Computed values

At the SevenNet-0 (machine-learned potential) level, monoclinic HfZrTi₄N₆ (C2/m) shows a cell volume V of 249.6 Å³, a number of formula units Z of 2 and a volume per atom of 10.40 Å³.
At the PBEsol level, YLuAl2O6 (P4/mmm) shows a cell volume V of 98.41 Å³ and a number of atoms in the cell of 10.
According to r2SCAN+rVV10, monoclinic Rb₂Cu₂ZrSe₄ (C2/m) has a cell volume V (18 atoms) of 434.7 Å³.
At the PBEsol level, TaNb2N3 (C2/m) shows a cell volume V (24 atoms) of 250.5 Å³.
At the MACE-MPA-0 (machine-learned potential) level, hexagonal Ta₃VC₂ (P6₃/mmc) shows a cell volume V of 160.6 Å³ and a number of formula units Z of 2.
According to PBEsol, rhombohedral BiTiO₃ (R3m) has a cell volume V (hexagonal axes) of 185.2 Å³ and a number of atoms in the cell of 15.
At the r²SCAN level, GdTe2 (P4/nmm) shows a cell volume V of 178.7 Å³ and a number of atoms in the cell of 6.
According to r2SCAN+D4, rhombohedral Hg₃Ta₂Se₄ (R3̄m) has a cell volume V (hexagonal axes) of 1310 Å³ and a number of formula units Z of 6.